Calculated properties

crystal & space group & method & result \\
\hline
monoclinic Ba2CeThN4 & P2/m, no. 10 & r2SCAN shifted to the HSE06 gap & refractive index at 589 nm (nearly perpendicular to the ab plane) 2.82; refractive index at 589 nm (along b) 3.05; refractive index at 589 nm (at 8° from a) 3.06 \\
orthorhombic Cs2RbHgF5 & Immm, no. 71 & r2SCAN shifted to the HSE06 gap & refractive index at 589 nm (along a) 1.57; refractive index at 589 nm (along b) 1.55; refractive index at 589 nm (along c) 1.56 \\
monoclinic SmAg(C2O4)(SO4)·2H2O & P21/c, no. 14 & r2SCAN+rVV10 shifted to the HSE06 gap & refractive index at 589 nm (along b) 1.70; refractive index at 589 nm (at 19° from a) 1.72; refractive index at 589 nm (at 26° from c) 1.75 \\
triclinic C22H20CdN6O10 & P-1, no. 2 & r2SCAN+rVV10 shifted to the HSE06 gap & refractive index at 589 nm (at 48° from a) 1.52; refractive index at 589 nm (at 36° from b) 1.94; refractive index at 589 nm (at 43° from a) 2.21 \\